Compound  Symmetry  Functional  Result
ZrTa3Ge2  Fmm2  SOGGA  conventional cell volume (24 atoms) 408.4 Å³; volume per atom 17.02 Å³
FePBr8  F-43m  DFT (PBE)  unit cell volume (40 atoms) 1786 Å³